Calculations on Si at infinite dilution in Ti7C6 (#148) with r²SCAN yield a solution energy of Si of 1.92 eV and a Si-induced volume change per dopant atom of 11.1 Å^3.